Computed values

monoclinic K2Be(SeO4)2·2H2O(100) slab (P21/c), top layer O, then O and H, from the bulk band edges by DFT (r2SCAN) -> surface ionization energy 7.5 eV
monoclinic In5 S8 Tl3 (Cc) by DFT (r2SCAN) -> volume 28 Å³ per atom